Calculated properties

* CsRbHfBr4I2 (Cm): PET-MAD-S 1.6 (machine-learned potential) unit-cell volume (Z = 2) 690.2 Å³, volume per atom 38.34 Å³
* NbSe (P63/mmc): GGA-PBEsol cell volume (4 atoms) 69.04 Å³
* Pt2HfSr (P4/mmm): HISS conventional cell volume (4 atoms) 86.04 Å³
* HfSSe (Cm): r2SCAN+D3(BJ) cell volume V (Z = 8) 569.5 Å³
* AlRbSiO4 (P63): r²SCAN unit cell volume (Z = 2) 212.0 Å³
* CsKNiF6 (F-43m): GGA-PBEsol volume of the unit cell 624.7 Å³, number of atoms in the cell 36
* BeNi (Pm-3m): PET-OMAD-S (machine-learned potential) unit cell volume 17.27 Å³, number of atoms in the cell 2
* YCuIn5 (P4/mmm): r²SCAN conventional cell volume (7 atoms) 162.0 Å³
* RhLaTe (F-43m): r²SCAN unit cell volume (Z = 4) 306.5 Å³, volume per atom 25.54 Å³
* antifluorite Li2Te: r2SCAN+D3(BJ) unit-cell volume 270.1 Å³, number of formula units Z 4
* TiHfPb2O6 (Imm2): HISS+SOC cell volume V 277.9 Å³, number of formula units Z 2, volume per atom 13.90 Å³
* double perovskite NbLuSr2O6: r²SCAN volume of the unit cell (Z = 2) 275.4 Å³
* FeCuCl4 (Cmmm): GGA-PBE unit cell volume (12 atoms) 263.8 Å³
* Tl2Ga2S3Te (P3m1): HSE06+D3(BJ) conventional cell volume 204.7 Å³, number of atoms in the cell 8
* SnMnMgS4 (Imma): r²SCAN cell volume V 602.6 Å³, number of atoms in the cell 28
* Sn2Cu3Ni3 (Pm): MACE-MPA-0 (machine-learned potential) conventional cell volume (8 atoms) 108.6 Å³
* PrRbO2 (R-3m): r²SCAN cell volume V (hexagonal axes) 231.4 Å³, number of atoms in the cell 12, volume per atom 19.28 Å³
* SnGe4 (I41/a): SevenNet-l3i5 (machine-learned potential) unit cell volume 517.6 Å³, number of formula units Z 4
* NiAuF5 (C2/c): r2SCAN+U cell volume V 363.7 Å³, number of formula units Z 4
* delafossite AlCuO2 (R-3m): r²SCAN volume of the unit cell (hexagonal axes) 118.8 Å³, number of atoms in the cell 12
* PbSi2C3 (Imm2): GGA-PBE volume of the unit cell (12 atoms) 152.9 Å³
* Ni15Tb2Li2 (R-3m): r²SCAN unit-cell volume (hexagonal axes, Z = 3) 704.5 Å³
* Co2Th (R-3m): r²SCAN cell volume (hexagonal axes, 36 atoms) 584.3 Å³
* Zn2NiCa8 (C2/m): r²SCAN unit-cell volume 737.7 Å³, number of atoms in the cell 22
* Sr2ZnP2 (Ibam): PBE+D3 cell volume V 493.0 Å³, number of atoms in the cell 20
* CdAlMg14 (P-6m2): GGA-PBE cell volume V (16 atoms) 354.3 Å³, volume per atom 22.14 Å³
* Zr2Si3 (Pmmn): r²SCAN conventional cell volume (Z = 2) 171.3 Å³
* hcp In (P63/mmc): GGA-PBE conventional cell volume (2 atoms) 55.59 Å³
* SnSi4Ge11 (Pm): r2SCAN+rVV10 unit cell volume (16 atoms) 362.7 Å³
* BiAlTa6 (P4mm): GGA-PBEsol unit-cell volume 460.3 Å³, number of atoms in the cell 24
* Zr2CaBaO6 (Pmm2): rigid-ion Morse (force field) unit cell volume 144.3 Å³, number of formula units Z 1
* PtNi4Si3 (R3): MACE-MPA-0 (machine-learned potential) conventional cell volume (hexagonal axes) 290.3 Å³, number of atoms in the cell 24